Calculated properties

* scandium sesquioxide (Sc2O3) (P-3m1, trigonal): MACE-MPA-0 (machine-learned potential) conventional cell volume (5 atoms) 56.28 Å³
* RuSb (Pnma, orthorhombic): PBEsol unit cell volume 145.5 Å³, number of formula units Z 4, volume per atom 18.18 Å³
* ZnCd5S2Se4 (R3, rhombohedral): MACE-MPA-0 (machine-learned potential) unit cell volume (hexagonal axes, Z = 3) 997.4 Å³
* Mo2Mn3Co (R-3m): r2SCAN volume of the unit cell (hexagonal axes, Z = 3) 232.2 Å³
* CsTiF4 (Imma, orthorhombic): r2SCAN unit cell volume 935.5 Å³, number of atoms in the cell 48
* Hf2PdS6 (P-1, triclinic): SevenNet-0+D3(BJ) (machine-learned potential) (remark: doubtful: it relaxed to a cell whose proportions differ from the given one's by over 8%) volume of the conventional unit cell 169.3 Å³, number of formula units Z 1, volume per atom 18.82 Å³
* Nb5Si3B (P63/mcm, hexagonal): r2SCAN volume of the unit cell (Z = 2) 265.9 Å³
* HfZr2Co3Zn3In3 (Imm2): HSE06 cell volume (24 atoms) 384.5 Å³
* CaBe2PAs (I4mm, tetragonal): PBEsol cell volume V 160.6 Å³, number of formula units Z 2
* PbSn3O4 (Amm2, orthorhombic): LDA volume of the unit cell 275.0 Å³, number of atoms in the cell 16, volume per atom 17.19 Å³
* LiCaCl3 (R3c, rhombohedral): SevenNet-0 (machine-learned potential) unit-cell volume (hexagonal axes) 723.9 Å³, number of atoms in the cell 30
* antimony selenide bromide (SbSeBr) (P21/m, monoclinic): HSE06+D3 unit-cell volume (Z = 2) 189.0 Å³
* NaClF6 (R-3m, rhombohedral): HSE06 volume of the unit cell (hexagonal axes) 348.7 Å³, number of atoms in the cell 24, volume per atom 14.53 Å³
* lead hafnium oxide (PbHfO3) (C2/m, monoclinic): N12 unit-cell volume (Z = 4) 297.9 Å³, volume per atom 14.90 Å³
* Ca2PtN2 (I4/mmm): r2SCAN unit-cell volume 160.5 Å³, number of atoms in the cell 10
* Ca5Bi2O2 (P4/mmm): r2SCAN0 unit-cell volume (9 atoms) 216.3 Å³